compound, symmetry, method, result
Zr5Pb3P, P63/mcm, r2SCAN, mean Bader charge on zirconium atoms 1.24 e; mean Bader charge on lead atoms -1.51 e; mean Bader charge on phosphorus atoms -1.68 e
orthorhombic Co1 Ni2 P1, Pnma, r2SCAN, mean Bader charge on cobalt atoms 0.41 e; mean Bader charge on nickel atoms 0.05 e; mean Bader charge on phosphorus atoms -0.52 e
orthorhombic Al3 Ca1 La1 O7, Cmm2, r2SCAN, mean Bader charge on calcium atoms 1.65 e; mean Bader charge on lanthanum atoms 2.23 e; mean Bader charge on aluminum atoms 2.55 e; mean Bader charge on oxygen atoms -1.65 e
triclinic C₁₆H₂₄Cl₂N₂O₄, P1̄, r²SCAN+rVV10, mean Bader charge on carbon atoms 0.32 e; mean Bader charge on hydrogen atoms 0.11 e; mean Bader charge on oxygen atoms -1.22 e; mean Bader charge on nitrogen atoms -1.13 e; mean Bader charge on chlorine atoms -0.29 e
tetragonal Cl10 Cs3 N1 Re2, I4/mmm, r²SCAN+rVV10, mean Bader charge on cesium atoms 0.88 e; mean Bader charge on rhenium atoms 2.04 e; mean Bader charge on nitrogen atoms -0.88 e; mean Bader charge on chlorine atoms -0.59 e
rhombohedral Ag4 Sn2 Te5, R3̄m, r²SCAN+rVV10, mean Bader charge on silver atoms 0.15 e; mean Bader charge on tin atoms 0.72 e; mean Bader charge on tellurium atoms -0.41 e
orthorhombic Au3 La2 Sb1, Fmmm, r2SCAN, mean Bader charge on lanthanum atoms 1.65 e; mean Bader charge on gold atoms -0.89 e; mean Bader charge on antimony atoms -0.65 e
monoclinic Na3 O4 Pt1, P2/c, r2SCAN, mean Bader charge on sodium atoms 0.87 e; mean Bader charge on platinum atoms 1.71 e; mean Bader charge on oxygen atoms -1.08 e
monoclinic Br6 Cs2 Li2 Sn1, C2/m, r²SCAN+rVV10, mean Bader charge on cesium atoms 0.86 e; mean Bader charge on lithium atoms 0.89 e; mean Bader charge on tin atoms 1.22 e; mean Bader charge on bromine atoms -0.79 e
tetragonal Mg2 Pd1 Si2, P4/mbm, r2SCAN, mean Bader charge on magnesium atoms 1.62 e; mean Bader charge on palladium atoms -1.20 e; mean Bader charge on silicon atoms -1.02 e
Cs2CaAt2Cl2, I4/mmm, r²SCAN+rVV10, mean Bader charge on cesium atoms 0.82 e; mean Bader charge on calcium atoms 1.56 e; mean Bader charge on astatine atoms -0.76 e; mean Bader charge on chlorine atoms -0.84 e
tetragonal Ir3 Pd1 Sb4 Sr2, P4̄m2, r2SCAN, mean Bader charge on strontium atoms 1.43 e; mean Bader charge on iridium atoms -1.15 e; mean Bader charge on palladium atoms -0.50 e; mean Bader charge on antimony atoms 0.28 e
cubic Fe4 Mg1 Zr1, F4̄3m, r2SCAN, mean Bader charge on magnesium atoms 1.55 e; mean Bader charge on zirconium atoms 1.29 e; mean Bader charge on iron atoms -0.71 e
rhombohedral Ge1 Sc4 Zn3, R3̄m, r2SCAN, mean Bader charge on scandium atoms 1.42 e; mean Bader charge on zinc atoms -1.25 e; mean Bader charge on germanium atoms -1.92 e
triclinic Ag2 I8 Np1 Pb1, P1̄, r²SCAN+U, mean Bader charge on silver atoms 0.36 e; mean Bader charge on lead atoms 1.03 e; mean Bader charge on neptunium atoms 1.93 e; mean Bader charge on iodine atoms -0.46 e
tetragonal Cu9 Fe9 S16, P4̄2m, r2SCAN, mean Bader charge on copper atoms 0.58 e; mean Bader charge on iron atoms 1.05 e; mean Bader charge on sulfur atoms -0.91 e